DFT results

DFT-r2SCAN predicts that MgP$_{2}$ (Cmce, #64) has an rms displacement u$_{rms}$ of Mg along [100] at T = 298 K of 0.114 Å, an rms displacement u$_{rms}$ of Mg along [010] at T = 298 K of 0.100 Å, an rms displacement of Mg along c at 298 K of 0.106 Å, an rms displacement u$_{rms}$ of P along [100] at T = 298 K of 0.082 Å, an rms displacement u$_{rms}$ of P along [010] at T = 298 K of 0.098 Å and an rms displacement of P along c at 298 K of 0.088 Å.